1. NpMoO4(OH)2 [P-1]: r²SCAN shortest O–H distance 0.98 angstrom, shortest Mo–O distance 1.86 angstrom, shortest Np–O distance 2.16 angstrom
2. Cd2UF8 [I-42m]: r2SCAN+U shortest Cd–F distance 2.17 angstrom, shortest U–F distance 2.18 angstrom